Calculations on Ta<sub>3</sub>NbRh<sub>4</sub>In<sub>2</sub> in Amm2 (+0.8% biaxial strain in the (010) plane) with r2SCAN yield a softest optical mode frequency at q = 0 (negative if unstable) of 58.98 cm-1. With PBEsol, we obtain for MgBeZn<sub>2</sub>Te<sub>4</sub> in R3m (-2.4% biaxial strain in the (10-10) plane, other dimensions held) a softest optical mode frequency at q = 0 (negative if unstable) of 26.78 cm-1. Calculations on tantalum(IV) fluoride in I4/mmm (-2% biaxial strain in the (001) plane) with rVV10 yield a softest optical mode frequency at q = 0 (negative if unstable) of 118.7 cm-1. With HSE06, we obtain for Zr<sub>2</sub>AuAg in Cmmm (on the lattice of Zr2AuZn) a softest optical mode frequency at q = 0 (negative if unstable) of 85.90 cm-1. Calculations on Ni<sub>2</sub>CuSn in I4/mmm (+1% biaxial strain in the (001) plane) with r2SCAN yield a softest optical mode frequency at q = 0 (negative if unstable) of 149.6 cm-1. Calculations on AgZn2Al in I-4m2 with HSE06 yield a softest optical mode frequency at q = 0 (negative if unstable) of 103.1 cm-1. Calculations on chalcopyrite copper gallium selenide in I-42d with optB88-vdW yield a softest optical mode frequency at q = 0 (negative if unstable) of 45.06 cm-1. Calculations on Pt<sub>3</sub>Cd in Pm-3m with HSE06 yield a softest optical mode frequency at q = 0 (negative if unstable) of 113.9 cm-1. With r2SCAN, we obtain for VPd<sub>2</sub> in Immm a softest optical mode frequency at q = 0 (negative if unstable) of 137.2 cm-1, an electron-phonon coupling constant λ of 0.451 and a conduction-electron mean free path at 300 K of 5.912 nm. With r2SCAN+D3(BJ), we obtain for Y<sub>2</sub>O<sub>2</sub>BrI in P4mm (+6.75% shear strain between [110] and [001]) a softest optical mode frequency at q = 0 (negative if unstable) of 62.10 cm-1. Calculations on TiWSi in P4/nmm with HISS yield a softest optical mode frequency at q = 0 (negative if unstable) of 81.88 cm-1. Calculations on MgCdPb<sub>2</sub>N<sub>4</sub> in I-4 with PBEsol yield a softest optical mode frequency at q = 0 (negative if unstable) of 93.23 cm-1.